| formula | symmetry | method | result |
|---|---|---|---|
| Sn3Zr2Hf4N4 | P3m1 | r2SCAN | volume of the conventional unit cell (Z = 1) 207.7 Å³; volume per atom 15.98 Å³ |
| AlGaIn2Sb2As2 | Cm | r2SCAN | volume of the conventional unit cell 458.6 Å³; number of formula units Z 2 |
| Sn3Ge | I-42d | GFN1-xTB (tight binding) | volume of the conventional unit cell (16 atoms) 330.7 Å³ |
| SiGe | P63/mmc | AM05 | volume of the conventional unit cell 71.03 Å³; number of formula units Z 2 |
| zinc blende gallium antimonide | - | SCAN | volume of the conventional unit cell (8 atoms) 227.3 Å³; volume per atom 28.41 Å³ |
| CdAl2Te4 | P-42m | HSE06+D3 | volume of the conventional unit cell (Z = 1) 214.9 Å³; volume per atom 30.70 Å³ |
| Fe4EuB4 | P42/n | PBE+U | volume of the conventional unit cell (18 atoms) 189.9 Å³; volume per atom 10.55 Å³ |
| In12GaSn3 | P4/mmm | r2SCAN | volume of the conventional unit cell (16 atoms) 417.4 Å³; volume per atom 26.09 Å³ |
| GaAuMgSc | F-43m | r2SCAN | volume of the conventional unit cell 291.7 Å³; number of formula units Z 4 |
| GeSn2N4 | Pm | MACE-MPA-0 (machine-learned potential) | volume of the conventional unit cell 218.5 Å³; number of atoms in the cell 14 |
| Hf2Te11 | C2/m | r2SCAN+D4 | volume of the conventional unit cell (Z = 4) 1750 Å³ |
| Sn3N2P2 | P21/m | LDA | volume of the conventional unit cell (Z = 2) 288.9 Å³ |
| Zr2N | I41/amd | SevenNet-0 (machine-learned potential) | volume of the conventional unit cell 201.3 Å³; number of atoms in the cell 12 |
| InScO3 | R3c | revPBE | volume of the conventional unit cell (hexagonal axes, Z = 6) 382.9 Å³ |
| calcium sulfite | R-3 | r2SCAN | volume of the conventional unit cell (hexagonal axes) 1359 Å³; number of formula units Z 18 |
| CuMn2O5 | Cc | r2SCAN+U | volume of the conventional unit cell 308.8 Å³; number of atoms in the cell 32 |